{"compound": "La₂GaZn₂Ge", "space_group": "No. 187", "method": "PET-OMat-S (machine-learned potential)", "volume of the unit cell [Å³]": 142.6, "number of atoms in the cell": 6, "volume per atom [Å³]": 23.77}
{"compound": "Hf₂Ti₂O", "space_group": "No. 123", "method": "PET-OMAD-S (machine-learned potential)", "cell volume V [Å³]": 78.13, "number of formula units Z": 1, "volume per atom [Å³]": 15.63}
{"compound": "CoSi", "space_group": "Pnma", "method": "r2SCAN", "unit-cell volume [Å³]": 91.92, "number of atoms in the cell": 8, "volume per atom [Å³]": 11.49}
{"compound": "BaAuAl2Ge", "space_group": "I4mm", "method": "r2SCAN", "conventional cell volume [Å³]": 224.6, "number of atoms in the cell": 10, "volume per atom [Å³]": 22.46}
{"compound": "Mg₃O₂Se", "space_group": "No. 36", "method": "r2SCAN+rVV10", "unit cell volume (Z = 4) [Å³]": 362.6}
{"compound": "KYSe₂", "space_group": "No. 166", "method": "r2SCAN+rVV10", "unit-cell volume (hexagonal axes) [Å³]": 342.6, "number of formula units Z": 3}
{"compound": "Au₂Ga₂Sn", "space_group": "No. 194", "method": "r2SCAN+SOC", "unit cell volume (10 atoms) [Å³]": 202.0}
{"compound": "BaHgF₂Cl₂", "space_group": "No. 166", "method": "SevenNet-l3i5 (machine-learned potential)", "cell volume (hexagonal axes) [Å³]": 488.6, "number of atoms in the cell": 18}
{"compound": "Sn2SiO4", "space_group": "Fd-3m", "method": "RPBE", "unit cell volume (Z = 8) [Å³]": 824.8}
{"compound": "AgYGaSn", "space_group": "No. 47", "method": "r2SCAN", "unit cell volume [Å³]": 85.92, "number of atoms in the cell": 4, "volume per atom [Å³]": 21.48}
{"compound": "half-Heusler TaRhSn", "method": "HSE06", "conventional cell volume [Å³]": 230.8, "number of formula units Z": 4}
{"compound": "TiSiC₂", "space_group": "No. 115", "method": "PBEsol", "conventional cell volume (Z = 1) [Å³]": 46.47, "volume per atom [Å³]": 11.62}
{"compound": "BiSb₃Te₆", "space_group": "No. 8", "method": "SevenNet-0+D3(BJ) (machine-learned potential)", "unit cell volume (Z = 2) [Å³]": 638.0}
{"compound": "La₂Rh₃Al", "space_group": "No. 166", "method": "PBEsol", "conventional cell volume (hexagonal axes, Z = 3) [Å³]": 334.0}
{"compound": "LaCu₂", "space_group": "No. 191", "method": "PET-MAD-S 1.6 (machine-learned potential)", "unit cell volume (3 atoms) [Å³]": 61.19}
{"compound": "Cr3Si-type triniobium aluminide", "method": "r2SCAN", "volume of the unit cell (Z = 2) [Å³]": 139.4, "volume per atom [Å³]": 17.42}
{"compound": "Si3C2Sn", "space_group": "Cm", "method": "optPBE-vdW", "conventional cell volume (12 atoms) [Å³]": 195.1}
{"compound": "SrCeScO₄", "space_group": "No. 36", "method": "r2SCAN+U", "unit cell volume [Å³]": 409.1, "number of formula units Z": 4}
{"compound": "Y2IrGe2", "space_group": "C2/m", "method": "r2SCAN", "volume of the unit cell (20 atoms) [Å³]": 414.6}
{"compound": "ZrNbWN₅", "space_group": "No. 62", "method": "r2SCAN", "conventional cell volume (Z = 4) [Å³]": 420.8, "volume per atom [Å³]": 13.15}
{"compound": "NiAs-type manganese(II) selenide", "method": "HSE06", "conventional cell volume (Z = 2) [Å³]": 80.92}
{"compound": "CsCeMnO₃", "space_group": "No. 63", "method": "r2SCAN+U", "volume of the conventional unit cell (Z = 4) [Å³]": 488.4, "volume per atom [Å³]": 20.35}
{"compound": "PtAu", "space_group": "P-6m2", "method": "EAM (force field)", "volume of the unit cell [Å³]": 34.26, "number of atoms in the cell": 2, "volume per atom [Å³]": 17.13}
{"compound": "Pb₃Zr₂TiO₉", "space_group": "No. 38", "method": "SevenNet-l3i5 (machine-learned potential)", "unit cell volume (Z = 2) [Å³]": 433.8, "volume per atom [Å³]": 14.46}
{"compound": "In6Se5S", "space_group": "Cm", "method": "PET-OMat-S+D3(BJ) (machine-learned potential)", "unit-cell volume (24 atoms) [Å³]": 691.2}
{"compound": "NbPdAu₇", "space_group": "No. 44", "method": "PBEsol", "volume of the conventional unit cell [Å³]": 301.5, "number of atoms in the cell": 18}
{"compound": "Hf4AlGe", "space_group": "I422", "method": "PET-OMat-S (machine-learned potential)", "unit cell volume [Å³]": 237.6, "number of formula units Z": 2}
{"compound": "yttrium antimonide", "space_group": "No. 187", "method": "r2SCAN", "unit-cell volume [Å³]": 61.74, "number of formula units Z": 1, "volume per atom [Å³]": 30.87}
{"compound": "FePd₃Ni₁₂", "space_group": "No. 123", "method": "EAM (force field)", "volume of the unit cell [Å³]": 188.5, "number of formula units Z": 1}
{"compound": "Ti₂MnPt₂CuGa₂", "space_group": "No. 115", "method": "r2SCAN", "volume of the conventional unit cell (8 atoms) [Å³]": 115.9, "volume per atom [Å³]": 14.49}
{"compound": "TlKAs₂F₁₂", "space_group": "No. 2", "method": "PBEsol", "unit-cell volume [Å³]": 242.6, "number of formula units Z": 1}
{"compound": "ScCu₄Ga", "space_group": "No. 216", "method": "vdW-DF-C09", "cell volume (Z = 4) [Å³]": 324.1}